defect chalcopyrite mercury gallium telluride, hole-type charge carriers | HSE06 + spin-orbit coupling | Seebeck coefficient at 300 K (doping 1e+18 per cm³): 332 μV/K | Seebeck coefficient at 300 K (doping 1e+19 per cm³): 172 μV/K | Seebeck coefficient at 300 K (doping 1e+20 per cm³): 97 μV/K | Seebeck coefficient at 300 K (doping 1e+21 per cm³): 36 μV/K
Li2MgSiO4 (space group P21/c), holes | r2SCAN + spin-orbit coupling (remark: The holes are so heavy that they may hop rather than move in bands, which the calculation assumes) | Seebeck coefficient at 300 K (doping 1e+18 per cm³): 758 μV/K | Seebeck coefficient at 300 K (doping 1e+19 per cm³): 559 μV/K | Seebeck coefficient at 300 K (doping 1e+20 per cm³): 361 μV/K | Seebeck coefficient at 300 K (doping 1e+21 per cm³): 166 μV/K
K<sub>2</sub>O<sub>6</sub>Si<sub>2</sub>Zn (space group C222<sub>1</sub>), electron carriers | r2SCAN + spin-orbit coupling | Seebeck coefficient at 300 K (doping 1e+18 per cm³): -394 μV/K | Seebeck coefficient at 300 K (doping 1e+19 per cm³): -204 μV/K | Seebeck coefficient at 300 K (doping 1e+20 per cm³): -63 μV/K
C<sub>4</sub>H<sub>7</sub>N<sub>8</sub>NaO<sub>3</sub> (space group P-1), hole-type charge carriers | r2SCAN + spin-orbit coupling (remark: The holes are so heavy that they may hop rather than move in bands, which the calculation assumes) | Seebeck coefficient at 300 K (doping 1e+18 per cm³): 716 μV/K | Seebeck coefficient at 300 K (doping 1e+19 per cm³): 517 μV/K | Seebeck coefficient at 300 K (doping 1e+20 per cm³): 319 μV/K | Seebeck coefficient at 300 K (doping 1e+21 per cm³): 121 μV/K
GeO<sub>5</sub>Sr<sub>3</sub> (space group P4/ncc), hole-type charge carriers | r2SCAN + spin-orbit coupling | Seebeck coefficient at 300 K (doping 1e+18 per cm³): 809 μV/K | Seebeck coefficient at 300 K (doping 1e+19 per cm³): 611 μV/K | Seebeck coefficient at 300 K (doping 1e+20 per cm³): 412 μV/K | Seebeck coefficient at 300 K (doping 1e+21 per cm³): 213 μV/K
AgSe<sub>2</sub>Tb (space group I4<sub>1</sub>md), electron carriers | hybrid DFT (HSE06) | Seebeck coefficient at 300 K (doping 1e+18 per cm³): -297 μV/K | Seebeck coefficient at 300 K (doping 1e+19 per cm³): -124 μV/K | Seebeck coefficient at 300 K (doping 1e+20 per cm³): -42 μV/K | Seebeck coefficient at 300 K (doping 1e+21 per cm³): -57 μV/K
O<sub>6</sub>SnTa<sub>2</sub> (space group C2/m), hole-type charge carriers | r2SCAN + spin-orbit coupling | Seebeck coefficient at 300 K (doping 1e+18 per cm³): 661 μV/K | Seebeck coefficient at 300 K (doping 1e+19 per cm³): 463 μV/K | Seebeck coefficient at 300 K (doping 1e+20 per cm³): 269 μV/K | Seebeck coefficient at 300 K (doping 1e+21 per cm³): 101 μV/K
Ca<sub>2</sub>MgN<sub>4</sub>W (space group Pmn2<sub>1</sub>), hole-type charge carriers | HSE06 + spin-orbit coupling | Seebeck coefficient at 300 K (doping 1e+18 per cm³): 636 μV/K | Seebeck coefficient at 300 K (doping 1e+19 per cm³): 438 μV/K | Seebeck coefficient at 300 K (doping 1e+20 per cm³): 244 μV/K | Seebeck coefficient at 300 K (doping 1e+21 per cm³): 90 μV/K
Au<sub>2</sub>CaS<sub>4</sub>Sn (space group I222), hole-type charge carriers | HSE06 + spin-orbit coupling | Seebeck coefficient at 300 K (doping 1e+18 per cm³): 446 μV/K | Seebeck coefficient at 300 K (doping 1e+19 per cm³): 252 μV/K | Seebeck coefficient at 300 K (doping 1e+20 per cm³): 89 μV/K | Seebeck coefficient at 300 K (doping 1e+21 per cm³): 23 μV/K
AlCdSbTe (space group R3m), electron carriers | r2SCAN + spin-orbit coupling | Seebeck coefficient at 300 K (doping 1e+18 per cm³): -210 μV/K | Seebeck coefficient at 300 K (doping 1e+19 per cm³): -86 μV/K | Seebeck coefficient at 300 K (doping 1e+20 per cm³): -91 μV/K
ZnInGaTeS3 (space group P1), electrons | HSE06 + spin-orbit coupling | Seebeck coefficient at 300 K (doping 1e+18 per cm³): -303 μV/K | Seebeck coefficient at 300 K (doping 1e+19 per cm³): -127 μV/K | Seebeck coefficient at 300 K (doping 1e+20 per cm³): -41 μV/K
C<sub>4</sub>N<sub>5</sub>Rb (space group P2<sub>1</sub>/c), electron carriers | HSE06 + spin-orbit coupling (remark: The electrons are so heavy that they may hop rather than move in bands, which the calculation assumes) | Seebeck coefficient at 300 K (doping 1e+18 per cm³): -701 μV/K | Seebeck coefficient at 300 K (doping 1e+19 per cm³): -502 μV/K | Seebeck coefficient at 300 K (doping 1e+20 per cm³): -302 μV/K | Seebeck coefficient at 300 K (doping 1e+21 per cm³): -93 μV/K
Ga<sub>2</sub>MgO<sub>6</sub>Te (space group C2/c), hole-type charge carriers | r2SCAN + spin-orbit coupling | Seebeck coefficient at 300 K (doping 1e+18 per cm³): 762 μV/K | Seebeck coefficient at 300 K (doping 1e+19 per cm³): 564 μV/K | Seebeck coefficient at 300 K (doping 1e+20 per cm³): 366 μV/K | Seebeck coefficient at 300 K (doping 1e+21 per cm³): 174 μV/K
AsSe2 (space group C2/m), electrons | r2SCAN + spin-orbit coupling (remark: The undoped crystal's own electrons and holes change the coefficient by 10 μV/K or more up to 10¹⁹ per cm³ at 900 K, and the second set's often at heavier doping and lower temperature too. Those values hang on the gap, and on giving electrons and holes the same relaxation time. r2SCAN usually makes a gap too narrow. HSE06 gives these bands a gap of 1.06 eV) | Seebeck coefficient at 300 K (doping 1e+18 per cm³): -511 μV/K | Seebeck coefficient at 300 K (doping 1e+19 per cm³): -317 μV/K | Seebeck coefficient at 300 K (doping 1e+20 per cm³): -146 μV/K | Seebeck coefficient at 300 K (doping 1e+21 per cm³): -40 μV/K
M-yttrium niobate, electron carriers | HSE06 + spin-orbit coupling | Seebeck coefficient at 300 K (doping 1e+18 per cm³): -662 μV/K | Seebeck coefficient at 300 K (doping 1e+19 per cm³): -464 μV/K | Seebeck coefficient at 300 K (doping 1e+20 per cm³): -269 μV/K | Seebeck coefficient at 300 K (doping 1e+21 per cm³): -108 μV/K
BaS<sub>3</sub>Te (space group Pnma), hole-type charge carriers | r2SCAN + spin-orbit coupling | Seebeck coefficient at 300 K (doping 1e+18 per cm³): 618 μV/K | Seebeck coefficient at 300 K (doping 1e+19 per cm³): 421 μV/K | Seebeck coefficient at 300 K (doping 1e+20 per cm³): 229 μV/K | Seebeck coefficient at 300 K (doping 1e+21 per cm³): 77 μV/K
scheelite-type yttrium orthovanadate (space group I4<sub>1</sub>/a), hole-type charge carriers | HSE06 + spin-orbit coupling | Seebeck coefficient at 300 K (doping 1e+18 per cm³): 726 μV/K | Seebeck coefficient at 300 K (doping 1e+19 per cm³): 528 μV/K | Seebeck coefficient at 300 K (doping 1e+20 per cm³): 332 μV/K | Seebeck coefficient at 300 K (doping 1e+21 per cm³): 154 μV/K
SbSe<sub>3</sub>Y (space group P2<sub>1</sub>/m), hole-type charge carriers | HSE06 + spin-orbit coupling | Seebeck coefficient at 300 K (doping 1e+18 per cm³): 472 μV/K | Seebeck coefficient at 300 K (doping 1e+19 per cm³): 275 μV/K | Seebeck coefficient at 300 K (doping 1e+20 per cm³): 99 μV/K | Seebeck coefficient at 300 K (doping 1e+21 per cm³): 31 μV/K
double perovskite La<sub>2</sub>O<sub>6</sub>PtZn, hole-type charge carriers | r2SCAN + spin-orbit coupling | Seebeck coefficient at 300 K (doping 1e+18 per cm³): 593 μV/K | Seebeck coefficient at 300 K (doping 1e+19 per cm³): 396 μV/K | Seebeck coefficient at 300 K (doping 1e+20 per cm³): 207 μV/K | Seebeck coefficient at 300 K (doping 1e+21 per cm³): 69 μV/K
Na3As (space group P63/mmc), holes | r2SCAN + spin-orbit coupling (remark: The undoped crystal's own electrons and holes change the coefficient by 10 μV/K or more up to 10¹⁸ per cm³ at 600 K and up to 10¹⁹ at 900 K, and the second set's often at heavier doping and lower temperature too. Those values, of which some even have their sign reversed, hang on the gap, and on giving electrons and holes the same relaxation time. r2SCAN usually makes a gap too narrow. HSE06 gives these bands a gap of 0.66 eV) | Seebeck coefficient at 300 K (doping 1e+18 per cm³): 561 μV/K | Seebeck coefficient at 300 K (doping 1e+19 per cm³): 368 μV/K | Seebeck coefficient at 300 K (doping 1e+20 per cm³): 208 μV/K | Seebeck coefficient at 300 K (doping 1e+21 per cm³): 95 μV/K
Bi<sub>2</sub>Ca<sub>2</sub>O<sub>5</sub> (space group P2<sub>1</sub>/c), electron carriers | r2SCAN + spin-orbit coupling | Seebeck coefficient at 300 K (doping 1e+18 per cm³): -588 μV/K | Seebeck coefficient at 300 K (doping 1e+19 per cm³): -390 μV/K | Seebeck coefficient at 300 K (doping 1e+20 per cm³): -197 μV/K | Seebeck coefficient at 300 K (doping 1e+21 per cm³): -38 μV/K
Cd(OH)<sub>2</sub> (cadmium hydroxide) (space group Cm), electron carriers | HSE06 + spin-orbit coupling | Seebeck coefficient at 300 K (doping 1e+18 per cm³): -357 μV/K | Seebeck coefficient at 300 K (doping 1e+19 per cm³): -171 μV/K | Seebeck coefficient at 300 K (doping 1e+20 per cm³): -48 μV/K
BiCaLaO<sub>6</sub>Sr (space group Pc), hole-type charge carriers | r2SCAN + spin-orbit coupling (remark: The holes are so heavy that they may hop rather than move in bands, which the calculation assumes) | Seebeck coefficient at 300 K (doping 1e+18 per cm³): 748 μV/K | Seebeck coefficient at 300 K (doping 1e+19 per cm³): 550 μV/K | Seebeck coefficient at 300 K (doping 1e+20 per cm³): 354 μV/K | Seebeck coefficient at 300 K (doping 1e+21 per cm³): 169 μV/K
Ca<sub>2</sub>O<sub>2</sub>Sb<sub>2</sub>Se<sub>3</sub> (space group C2/m), hole-type charge carriers | r2SCAN + spin-orbit coupling (remark: The undoped crystal's own electrons and holes change the coefficient by 10 μV/K or more up to 10¹⁸ per cm³ at 600 K and up to 10¹⁹ at 900 K, and the second set's often at heavier doping and lower temperature too. Those values hang on the gap, and on giving electrons and holes the same relaxation time. r2SCAN usually makes a gap too narrow. HSE06 gives these bands a gap of 0.63 eV) | Seebeck coefficient at 300 K (doping 1e+18 per cm³): 368 μV/K | Seebeck coefficient at 300 K (doping 1e+19 per cm³): 181 μV/K | Seebeck coefficient at 300 K (doping 1e+20 per cm³): 56 μV/K